Calculated properties

* orthorhombic AlFeH6K in Imma, no. 74: DFT (r2SCAN) magnetization M 0.0 μB per atom
* trigonal F6HgTe in P-31c, no. 163: DFT (r2SCAN) m*_DOS (electrons) 1.7 m_e, effective density of states at the conduction band edge at 300 K 5.4e+19 per cm³, energy offset of the second conduction band from the first 0.77 eV, valence-band hole effective mass 1.0 m_e, hole DOS effective mass 1.6 m_e, effective valence band density of states (300 K) 5.2e+19 per cm³
* Ag2CuAl in C2/m: BLYP density of states N(E) averaged over approximately EF ± 0.4 eV 0.302 states/eV per atom
* VRh3/α-Ga2O3(11-20): r²SCAN with HSE06 band edges (remark: this method failed its lab check) Schottky barrier Φn 0.69 eV, Schottky barrier Φp 3.94 eV